{"formula": "NaMgAs", "sg": "P4/nmm", "xc": "MACE-MPA-0 (machine-learned potential)", "cell volume [Å³]": 139.5, "number of formula units Z": 2}
{"formula": "TiRu₃Al₂", "sg": "P3̄m1", "xc": "PET-OMat-S (machine-learned potential)", "cell volume (6 atoms) [Å³]": 83.63}
{"formula": "tantalum pentoxide (Ta₂O₅)", "sg": "I4/mmm", "xc": "vdW-DF2", "cell volume [Å³]": 275.9, "number of atoms in the cell": 14}
{"formula": "Ru₃CoAl₄", "sg": "I4/mmm", "xc": "DFT (r2SCAN)", "cell volume [Å³]": 205.0, "number of formula units Z": 2}
{"formula": "PtPdNi₂Si₄", "sg": "Pm", "xc": "DFT (LDA)", "cell volume (Z = 1) [Å³]": 104.6}
{"formula": "AlGa₃Te₂Se₂", "sg": "P1", "xc": "MACE-MPA-0+D3(BJ) (machine-learned potential)", "cell volume [Å³]": 218.4, "number of formula units Z": 1}
{"formula": "ordered AuGa₀.₅Al₀.₅Se₂", "sg": "I4̄", "xc": "r²SCAN+rVV10", "cell volume [Å³]": 384.3, "number of atoms in the cell": 16, "volume per atom [Å³]": 24.02}
{"formula": "MgZr₂Al", "sg": "P4/mmm", "xc": "SevenNet-l3i5 (machine-learned potential)", "cell volume (Z = 1) [Å³]": 82.62}
{"formula": "LaBi5O9", "sg": "Cm", "xc": "r²SCAN+rVV10", "cell volume (Z = 2) [Å³]": 495.9}
{"formula": "La3Pd3As4", "sg": "I-43d", "xc": "DFT-PBEsol", "cell volume (Z = 4) [Å³]": 861.4}
{"formula": "YSc₄InN₆", "sg": "P3m1", "xc": "MACE-MPA-0 (machine-learned potential)", "cell volume (12 atoms) [Å³]": 147.7, "volume per atom [Å³]": 12.31}
{"formula": "ordered W₀.₂₅Mo₀.₇₅", "sg": "P4/nmm", "xc": "DFT (r2SCAN)", "cell volume [Å³]": 125.7, "number of atoms in the cell": 8, "volume per atom [Å³]": 15.71}
{"formula": "Ga₆N₅P", "sg": "Cm", "xc": "GFN1-xTB (tight binding)", "cell volume [Å³]": 349.1, "number of atoms in the cell": 24, "volume per atom [Å³]": 14.55}
{"formula": "reedmergnerite (NaSi₃BO₈)", "xc": "BEEF-vdW", "cell volume [Å³]": 305.0, "number of atoms in the cell": 26, "volume per atom [Å³]": 11.73}
{"formula": "Ru₃Ge", "sg": "P4/mmm", "xc": "DFT (r2SCAN)", "cell volume (Z = 1) [Å³]": 54.28, "volume per atom [Å³]": 13.57}
{"formula": "Th2C", "sg": "P-3m1", "xc": "DFT (r2SCAN)", "cell volume (Z = 1) [Å³]": 74.43}